First-principles data

formula; space group; method; total spin moment per formula unit [μB]
(NO2)8Cu(PF6)7F6; Cmmm; HSE06+D3; 0.00